Simulation summary

## CdGeAs2 [Pmc21]
r2SCAN results
volume of the unit cell: 202.9 Å³
number of atoms in the cell: 8

## PdAu12In6 [R-3]
PET-OMAD-S (machine-learned potential) results
conventional cell volume (hexagonal axes, Z = 3): 1066 Å³

## Cu2TlAlTe4 [I-42m]
PET-OMAD-S+D3(BJ) (machine-learned potential) results
unit-cell volume (Z = 2): 444.4 Å³
volume per atom: 27.78 Å³

## CuZn4O5 [I-4m2]
r2SCAN results
unit cell volume (Z = 2): 235.4 Å³

## Pb2HgO2I2 [C2/m]
r2SCAN+rVV10 results
unit-cell volume (Z = 2): 358.5 Å³

## XA-type Fe2CoSi
PBE+D3 results
unit cell volume: 170.9 Å³
number of formula units Z: 4

## Rb3Au7 [Cmmm]
HSEsol results
unit cell volume: 541.0 Å³
number of atoms in the cell: 20
volume per atom: 27.05 Å³

## Y3Cu4Al2 [C2/m]
optPBE-vdW results
unit cell volume (18 atoms): 350.3 Å³

## Ti2Mo3 [R-3m]
r2SCAN results
unit-cell volume (hexagonal axes, 15 atoms): 235.8 Å³

## Ti3TaN [Pm-3m]
MACE-MPA-0 (machine-learned potential) results
unit cell volume (Z = 1): 73.03 Å³

## cubic WO3
PBE results
cell volume (4 atoms): 56.38 Å³

## Pd7InSb2 [I4/mmm]
r2SCAN results
conventional cell volume: 358.3 Å³
number of formula units Z: 2

## AlIn2Ga2P5 [I-4m2]
r2SCAN+rVV10 results
unit-cell volume: 444.5 Å³
number of formula units Z: 2
volume per atom: 22.23 Å³

## CdZn4Se2Te3 [R3m]
PBEsol results
unit-cell volume (hexagonal axes, 30 atoms): 803.0 Å³

## CaMg2Bi2 [P-3m1]
PET-OMat-S+D3(BJ) (machine-learned potential) results
unit cell volume (5 atoms): 146.5 Å³

## Mn2CrSbO6 [R3]
r2SCAN+U results
volume of the conventional unit cell (hexagonal axes): 340.5 Å³
number of atoms in the cell: 30

## Nb3Ru2Au [P4/mmm]
r2SCAN results
unit cell volume (Z = 1): 98.94 Å³

## Cd3Sb2 [Pn-3m]
SevenNet-l3i5 (machine-learned potential) results
unit cell volume: 327.9 Å³
number of atoms in the cell: 10
volume per atom: 32.79 Å³

## BaMnFe3O7 [P3]
r2SCAN+U results
cell volume (24 atoms): 319.0 Å³
volume per atom: 13.29 Å³

## MgAl2O4 spinel
PET-MAD-S 1.6 (machine-learned potential) results
volume of the unit cell (56 atoms): 527.0 Å³

## LuNiIr [Imma]
r2SCAN results
unit-cell volume (12 atoms): 189.5 Å³

## CaCr2Te4 [Fd-3m]
r2SCAN results
conventional cell volume: 1734 Å³
number of formula units Z: 8

## GaAl3AsSb3 [P3m1]
r2SCAN results
unit cell volume: 223.0 Å³
number of formula units Z: 1

## RhAg6 [I4/mmm]
PBEsol results
unit cell volume: 226.0 Å³
number of formula units Z: 2
volume per atom: 16.14 Å³